Crystal	Space group	Case	Theory	Result	measured
IrAsSe	P213	-	DFT-r2SCAN	theoretical density 10.79 g/cc; formation energy ΔEcp relative to the most competing phases 8 meV atom⁻¹; E_coh 4.78 eV/atom	IrAsSe (pyrite type, Pa-3): density = 10.97 g/cm³ (298 K, X-ray density)
PbHfF7	Pm	-	DFT-PBE	theoretical density 5.55 g/cc; formation energy ΔEcp relative to the most competing phases 31 meV atom⁻¹; E_coh 4.91 eV/atom	-
Mg2RuB2	P4/mbm	-	DFT-r2SCAN	theoretical density 4.85 g/cc; E_coh 4.39 eV/atom; density of states at the Fermi level 0.48 per eV per atom	-
Sn2BrF3	P2_13	-	DFT-r2SCAN	theoretical density 4.76 g/cc; formation energy ΔEcp relative to the most competing phases -14 meV atom⁻¹; E_coh 3.78 eV/atom	-
MgAlTe2I	P3m1	-	r²SCAN+rVV10	theoretical density 4.52 g/cc; formation energy ΔEcp relative to the most competing phases 19 meV atom⁻¹; E_coh 3.23 eV/atom	-
Gd2Pt3AuGe4	P-4m2	-	DFT-r2SCAN	theoretical density 12.18 g/cc; formation energy ΔEcp relative to the most competing phases 10 meV atom⁻¹; E_coh 5.24 eV/atom; density of states at the Fermi level 0.45 per eV per atom	-
CuVF7	P2_1/m	-	r²SCAN+U	theoretical density 3.31 g/cc; formation energy ΔEcp relative to the most competing phases 21 meV atom⁻¹	-
CsCuCrF6	Imma	-	r²SCAN+U	theoretical density 4.36 g/cc; formation energy ΔEcp relative to the most competing phases -20 meV atom⁻¹	-
PbO	C2/c	-	r²SCAN+rVV10	theoretical density 9.73 g/cc; formation energy ΔEcp relative to the most competing phases 17 meV atom⁻¹; E_coh 4.23 eV/atom	PbO (phase not stated): density = 9.5 g/cm³ (given as specific gravity); PbO (red, P4/nmm): cohesive energy = 3.4214 eV per atom (0 K)
Ti7F27	C2/m	-	r²SCAN+U	theoretical density 2.84 g/cc; formation energy ΔEcp relative to the most competing phases 7 meV atom⁻¹	-
BeNH	P4/nmm	-	r²SCAN+rVV10	theoretical density 1.88 g/cc; formation energy ΔEcp relative to the most competing phases -7 meV atom⁻¹; E_coh 4.57 eV/atom	-
Tb3Os	P4_2/nbc	nonmagnetic calculation	DFT-r2SCAN	theoretical density 10.88 g/cc; density of states at the Fermi level 1.157 per eV per atom	-
RbBiS2	R-3m	-	r²SCAN+rVV10	theoretical density 5.25 g/cc; formation energy ΔEcp relative to the most competing phases -54 meV atom⁻¹; E_coh 3.32 eV/atom	-
SnIF	Pmn2_1	-	r²SCAN+rVV10	theoretical density 5.49 g/cc; formation energy ΔEcp relative to the most competing phases 31 meV atom⁻¹; E_coh 3.40 eV/atom	-
corundum-type In2O3	R-3c	-	DFT-r2SCAN	theoretical density 7.23 g/cc; formation energy ΔEcp relative to the most competing phases 21 meV atom⁻¹; E_coh 4.49 eV/atom	density = 7.31 g/cm³ (rhombohedral); In2O3 (cubic, Ia-3): cohesive energy = 2152 kJ/mol (atomization energy at 0 K)
Han purple (BaCuSi2O6)	I4/mmm	-	DFT-r2SCAN	theoretical density 4.22 g/cc; formation energy ΔEcp relative to the most competing phases 7 meV atom⁻¹; E_coh 5.92 eV/atom	-
SbTeI	C2/m	-	r²SCAN+D4	theoretical density 5.74 g/cc; formation energy ΔEcp relative to the most competing phases -24 meV atom⁻¹	SbTeI (Pnma): density = 5.96 g/cm³ (298 K, X-ray)
Mg2CdAs2	P3m1	-	DFT-r2SCAN	theoretical density 4.75 g/cc; formation energy ΔEcp relative to the most competing phases 33 meV atom⁻¹; E_coh 2.60 eV/atom	-
LiCuO	I4/mmm	-	r²SCAN+U	theoretical density 4.26 g/cc; formation energy ΔEcp relative to the most competing phases -7 meV atom⁻¹	-
NbCo4Be2Si2	I4/mmm	-	DFT-r2SCAN	theoretical density 7.07 g/cc; E_coh 5.18 eV/atom; density of states at the Fermi level 0.324 per eV per atom	-
KIn3S4	I422	-	r²SCAN+rVV10	theoretical density 4.29 g/cc; formation energy ΔEcp relative to the most competing phases 76 meV atom⁻¹; E_coh 3.50 eV/atom	-
SnWO4	Pnma	-	r²SCAN+rVV10	theoretical density 5.85 g/cc; E_coh 5.84 eV/atom	-
Ta2CoOsIr4	P4/mmm	-	DFT-r2SCAN	theoretical density 19.80 g/cc; E_coh 7.71 eV/atom; density of states at the Fermi level 0.52 per eV per atom	-
NaAgF3	Cc	-	DFT-r2SCAN	theoretical density 4.33 g/cc; formation energy ΔEcp relative to the most competing phases 18 meV atom⁻¹; E_coh 3.29 eV/atom	-
BiMnO3	Pna2_1	-	DFT-r2SCAN	theoretical density 8.52 g/cc; E_coh 4.48 eV/atom; density of states at the Fermi level 0.136 per eV per atom	BiMnO3 (perovskite): density = 8.43 g/cm³ (from unit-cell volume)
TaV6Sn2Ge4	P6/mmm	-	DFT-r2SCAN	theoretical density 8.15 g/cc; E_coh 4.75 eV/atom; density of states at the Fermi level 0.572 per eV per atom	-
Cs2BiF6	Fm-3m	-	DFT-r2SCAN	theoretical density 4.81 g/cc; E_coh 3.61 eV/atom	-
KNb3O4F2	C2	no spin	DFT-r2SCAN	theoretical density 4.55 g/cc; E_coh 5.99 eV/atom	-
Ac2BrF5	P-3	-	DFT-r2SCAN	theoretical density 6.93 g/cc; formation energy ΔEcp relative to the most competing phases -5 meV atom⁻¹; E_coh 5.82 eV/atom	-
CdBeTe2	I-42d	-	vdW-DF3-opt2	theoretical density 5.61 g/cc; formation energy ΔEcp relative to the most competing phases 18 meV atom⁻¹	-
α-PbF2	Pnma	-	DFT-r2SCAN	theoretical density 8.50 g/cc; E_coh 4.08 eV/atom	density = 8240 kg/m³ (orthorhombic, 298 K), cohesive energy = 244.2 kcal/mol (PbCl2 type)
Li3Ga4	R3m	-	DFT-r2SCAN	theoretical density 4.45 g/cc; E_coh 2.65 eV/atom; density of states at the Fermi level 0.22 per eV per atom	-